{"compound": "K2Ca2BiAs", "space_group": "P4mm", "method": "SevenNet-0 (machine-learned potential)", "polycrystalline shear modulus in the Voigt-Reuss-Hill approximation [GPa]": 7.20, "Hill-averaged Young's modulus [GPa]": 19.22, "C11 [GPa]": 29.35, "C12 [GPa]": 13.89, "C13 [GPa]": 14.78, "C33 [GPa]": 29.07}
{"compound": "FeGa2Te4", "space_group": "P-42m", "system": "-3.6% uniaxial strain along [001], other dimensions held", "method": "WC", "remark": "not the ground state", "net magnetic moment μ [μB per atom]": 0.56}
{"compound": "orthorhombic Dy3GaO6", "space_group": "Cmc21", "method": "r2SCAN", "maximum Pockels coefficient r_max [pm/V]": 1.92, "maximum n³r [pm/V]": 15.2, "highest n³r normalized by the relative permittivity in the field direction [pm/V]": 1.15}
{"compound": "LaMnCuSi2", "space_group": "I-4m2", "method": "r²SCAN + SOC", "m_orb(Cu) for M ∥ c [μ_B]": 0.005, "μ_orb of Cu (spins ∥ a) [μ_B]": 0.003}